Computed values

| crystal | space group | case | functional | remark | result |
|---|---|---|---|---|---|
| Ba$_2$Cu$_2$S$_3$ | C2/m | - | r2SCAN + spin-orbit coupling | The undoped crystal's own electrons and holes change the coefficient by 10 μV/K or more up to 10¹⁸ per cm³ at 600 K and up to 10¹⁹ at 900 K, and the second set's often at heavier doping and lower temperature too. Those values, of which some even have their sign reversed, hang on the gap, and on giving electrons and holes the same relaxation time. r2SCAN usually makes a gap too narrow. HSE06 gives these bands a gap of 1.49 eV | undoped conductivity over relaxation time (600 K) 0.010 ×10¹⁸ per Ω m s; undoped conductivity over relaxation time (900 K) 0.17 ×10¹⁸ per Ω m s |
| AgCuIn$_2$Te$_4$ | I$\bar{4}$2m | - | HSE06 | - | volume 32 Å³/atom |
| Al4SiGe3P4 | Cm | -1% biaxial strain in the (001) plane | MVS | - | computed smallest direct gap 1.380 eV |
| Li2CrV(P2O7)2 | P1 | - | r2SCAN+U | - | formation energy -2.6 eV/atom |
| CuNO3 | R-3c | - | r2SCAN shifted to the HSE06 gap | - | refractive index at long wavelengths 2.68; electronic permittivity 7.17; refractive index at 589 nm 3.81; birefringence at long wavelengths 0.864; birefringence at 589 nm 1.531; onset of direct absorption at 1 per μm 1.66 eV |
| Rb3Cd2Cl7 | I4/mmm | - | r2SCAN+rVV10 | - | volume 29 Å³/atom |
| AuInS | P21/c | - | HSE06 + spin-orbit coupling | - | undoped conductivity over relaxation time (900 K) 0.0034 ×10¹⁸ per Ω m s |
| LiAlSi(110)/Ca$_3$WO$_6$(10$\bar{1}$) stack | - | - | r2SCAN+rVV10 | - | work of separation 1.65 J/m²; shortest distance across 1.83 Å; interface dipole 0.79 eV |